Si9O16(OH)4 [C2, no. 5] was studied in r²SCAN+rVV10, where its unit-cell volume (66 atoms) equals 775.5 Å³. Mg4S3Te [Cm, no. 8] was studied in revPBE, where its volume of the conventional unit cell equals 418.5 Å³ and its number of formula units Z equals 2. ordered AlW0.5Mo0.5 [P4mm, no. 99] was studied in HSEsol, where its volume of the conventional unit cell (4 atoms) equals 59.90 Å³ and its volume per atom equals 14.97 Å³. Cd7S4Te3 [Imm2, no. 44] was studied in PET-MAD-S 1.6 (machine-learned potential), where its unit-cell volume (Z = 2) equals 818.8 Å³. Within PW91, fcc Cu is found to have a volume of the conventional unit cell of 48.06 Å³ and a number of atoms in the cell of 4. lonsdaleite Ge was studied in DFT (PBEsol), where its unit cell volume equals 91.81 Å³ and its number of atoms in the cell equals 4. Within SevenNet-l3i5 (machine-learned potential), B27 TiSi is found to have a conventional cell volume (8 atoms) of 119.4 Å³ and a volume per atom of 14.92 Å³. WMoPt2 [P4/mmm] was studied in DFT (r2SCAN), where its cell volume V (4 atoms) equals 60.85 Å³. Bi3ScS6 [P21/m] was studied in DFT (r2SCAN), where its cell volume V equals 474.2 Å³ and its number of formula units Z equals 2. SbSe2 [C2/m] was studied in r²SCAN+D3(BJ), where its unit-cell volume equals 655.3 Å³, its number of formula units Z equals 8 and its volume per atom equals 27.31 Å³. La3MnON4 [I4/mcm, no. 140] was studied in DFT (PBE), where its conventional cell volume equals 526.3 Å³ and its number of formula units Z equals 4. Ba2CuTeO6 [I4/mmm, no. 139] was studied in DFT (r2SCAN), where its volume of the unit cell (Z = 2) equals 272.6 Å³. Within DFT (r2SCAN), H3GaNF3 [Aem2] is found to have a unit cell volume (32 atoms) of 286.2 Å³. Within DFT (r2SCAN), BaCuVS3 [Cmcm, no. 63] is found to have a volume of the conventional unit cell of 484.3 Å³ and a number of atoms in the cell of 24. cubic Ba2BiTaO6 was studied in hybrid DFT (HSE06), where its volume of the unit cell equals 634.3 Å³ and its number of atoms in the cell equals 40. ordered Sc0.6In0.4N [R-3m, no. 166] was studied in DFT (r2SCAN), where its conventional cell volume (hexagonal axes) equals 356.2 Å³ and its number of atoms in the cell equals 30. BaMn3Sn6 [Cmcm, no. 63] was studied in DFT (PBE), where its cell volume (Z = 4) equals 955.2 Å³. PtAg5 [P4/mmm, no. 123] was studied in PET-MAD-S 1.6 (machine-learned potential), where its conventional cell volume equals 102.1 Å³ and its number of atoms in the cell equals 6. Within DFT (r2SCAN), Zn3BeSe4 [R3m, no. 160] is found to have a unit cell volume (hexagonal axes) of 512.6 Å³ and a number of formula units Z of 3. K6Pt2(HSO3)(HSeO3)(SO3)2Cl4 [P1] was studied in DFT (r2SCAN), where its unit cell volume (30 atoms) equals 564.3 Å³ and its volume per atom equals 18.81 Å³. Within PET-MAD-S 1.6 (machine-learned potential), Rb2NaLiCu2As2 [Pm, no. 6] is found to have a cell volume V of 211.6 Å³ and a number of atoms in the cell of 8. U2Ru2Sn [P4/mbm] was studied in DFT (r2SCAN), where its unit cell volume equals 202.0 Å³, its number of atoms in the cell equals 10 and its volume per atom equals 20.20 Å³. Within hybrid DFT (HSE06), CaYPd2Sn2 [P-3m1, no. 164] is found to have a cell volume (Z = 1) of 137.2 Å³. Within DFT (r2SCAN), BaSrAg2Te2F2 [P4mm, no. 99] is found to have a conventional cell volume of 191.4 Å³ and a number of formula units Z of 1.